Simulation summary

formula & space group & system & method & result & expt. \\
\hline
BaSr$_{2}$TiO$_{5}$ & I4/mcm, no. 140 & spin-restricted & DFT-r2SCAN & calculated direct gap E$_{g}$^dir 3.36 eV & - \\
SrTaO$_{2}$N & Cc, no. 9 & - & DFT-HSE06 & calculated direct gap E$_{g}$^dir 2.33 eV; calculated band-gap energy (incl. SOC) 2.27 eV; calculated lowest direct bandgap including spin-orbit interaction 2.27 eV & SrTaO2N (I4/mcm): optical gap 2.1 eV (powder, diffuse reflectance onset); SrTaO2N (perovskite, I4/mcm): optical gap 2.2 eV (diffuse reflectance) \\
NiAsO$_{4}$ & I4$_{1}$md, no. 109 & - & DFT-HSE06 & calculated direct gap E$_{g}$^dir 1.55 eV & - \\
SrLaCoFeO$_{6}$ & Cm, no. 8 & - & DFT-HSE06 & calculated direct gap E$_{g}$^dir 1.70 eV & - \\
EuSr$_{3}$N$_{2}$Cl$_{2}$ & Cm & - & DFT-HSE06 & calculated direct gap E$_{g}$^dir 1.44 eV & - \\
Bi$_{3}$O$_{2}$(AsO$_{4}$)$_{2}$ & P$\bar{1}$, no. 2 & - & DFT-HSE06 & calculated direct gap E$_{g}$^dir 2.20 eV; calculated band-gap energy (incl. SOC) 2.15 eV & - \\
Cs$_{2}$SiP$_{2}$ & Ibam, no. 72 & - & DFT-HSE06 & calculated direct gap E$_{g}$^dir 2.41 eV & - \\
AgAuGaAlTe4 & I-4 & - & DFT-HSE06 & calculated direct gap E$_{g}$^dir 1.19 eV & - \\
Li2O & Fm-3m & - & DFT-HSE06 & calculated direct gap E$_{g}$^dir 7.19 eV; ρ 2.08 g/cm³; formation energy with respect to competing phases -710 meV/atom & density 2.013 g/cm³ (CaF2 type) \\
KTl$_{2}$InCl$_{6}$ & R$\bar{3}$, no. 148 & - & DFT-HSE06 & calculated direct gap E$_{g}$^dir 5.02 eV; calculated band-gap energy (incl. SOC) 4.75 eV; calculated lowest direct bandgap including spin-orbit interaction 4.81 eV & - \\
Cu$_{2}$BeSiTe$_{4}$ & I$\bar{4}$2m, no. 121 & - & r²SCAN+rVV10 & calculated direct gap E$_{g}$^dir 0.54 eV; calculated band-gap energy (incl. SOC) 0.15 eV & - \\
Rb3NpCl7 & Cm & - & DFT-HSE06 & calculated direct gap E$_{g}$^dir 3.01 eV & - \\